DFT results

## Na<sub>2</sub>CuHgBr<sub>6</sub> in #1
r²SCAN+rVV10 shifted to the HSE06 gap results
computed absorption edge offset above E<sub>g</sub>: 0.06 eV
direct-transition absorption coefficient α(589 nm): 9.6 per μm
ideal solar cell efficiency for a 0.5 μm thick absorber with direct absorption only: 18.1 %